DFT results

With r2SCAN, we obtain for Zr8Ge2C3N3 [P-3m1] a unit-cell volume (16 atoms) of 229.9 Å³.
Calculations on hafnium oxide sulfate [Cmcm] with r²SCAN+D4 yield a unit-cell volume of 449.4 Å³ and a number of atoms in the cell of 28.
Calculations on Al4SeS3 [P3m1] with PET-OMAD-S+D3(BJ) (machine-learned potential) yield a unit-cell volume of 169.6 Å³ and a number of formula units Z of 1.
With rev-vdW-DF2, we obtain for PdSeI2 [P21/m] a unit-cell volume of 225.7 Å³ and a number of formula units Z of 2.
Calculations on Hg3SeTe2 [Cm] with optB88-vdW yield a unit-cell volume of 413.8 Å³, a number of formula units Z of 2 and a volume per atom of 34.49 Å³.
Calculations on TiTaRu2 [P-6m2] with r2SCAN yield a unit-cell volume of 61.25 Å³ and a number of atoms in the cell of 4.
Calculations on indium(II) telluride [P6_3/mmc] with LDA yield a unit-cell volume of 270.6 Å³ and a number of atoms in the cell of 8.
With PBE, we obtain for SnWO5 [I4mm] a unit-cell volume (14 atoms) of 266.3 Å³.
Calculations on Fe2Co [I4/mmm] with r2SCAN yield a unit-cell volume (6 atoms) of 69.12 Å³.
Calculations on zinc silicon diphosphide [C2] with PBEsol yield a unit-cell volume of 149.3 Å³ and a number of formula units Z of 2.
With PBEsol, we obtain for USeTe [Pnma] a unit-cell volume of 293.9 Å³ and a number of atoms in the cell of 12.
With PET-OMat-S+D3(BJ) (machine-learned potential), we obtain for LiPN2 [I-42d] a unit-cell volume of 146.4 Å³ and a number of formula units Z of 4.
Calculations on scandium sesquisulfide [P-3m1] with r²SCAN+D3(BJ) yield a unit-cell volume of 106.9 Å³, a number of formula units Z of 1 and a volume per atom of 21.39 Å³.
Calculations on Na2Ga3 [I4/mmm] with r2SCAN yield a unit-cell volume of 459.7 Å³, a number of formula units Z of 4 and a volume per atom of 22.99 Å³.
Calculations on In2PAs [I-42d] with PET-OMAD-S (machine-learned potential) yield a unit-cell volume of 428.3 Å³ and a number of formula units Z of 4.
With revTPSS, we obtain for Zr3AlN [Cmcm] a unit-cell volume of 346.2 Å³ and a number of formula units Z of 4.
With HSE06, we obtain for Cs2Pb2O3 [P-1] a unit-cell volume of 973.3 Å³ and a number of atoms in the cell of 28.
Calculations on Pb4S3Se [P4/mmm] with MACE-MPA-0 (machine-learned potential) yield a unit-cell volume of 224.4 Å³, a number of formula units Z of 1 and a volume per atom of 28.04 Å³.
Calculations on InGaAl2N4 [P-42m] with PET-OMat-S (machine-learned potential) yield a unit-cell volume of 97.13 Å³ and a number of formula units Z of 1.
With r2SCAN, we obtain for VPd14Zn [P4/mmm] a unit-cell volume of 235.4 Å³, a number of atoms in the cell of 16 and a volume per atom of 14.71 Å³.
With r2SCAN, we obtain for Ba2GeF8 [C2/m] a unit-cell volume of 335.7 Å³, a number of atoms in the cell of 22 and a volume per atom of 15.26 Å³.
With r2SCAN, we obtain for Ag2InGaBr4I4 [P1] a unit-cell volume of 464.4 Å³ and a number of formula units Z of 1.
With HSE06, we obtain for Ta3VW4 [P4/mmm] a unit-cell volume (8 atoms) of 129.5 Å³.
Calculations on In2AlP2Sb [I-4m2] with r2SCAN yield a unit-cell volume (12 atoms) of 318.3 Å³ and a volume per atom of 26.52 Å³.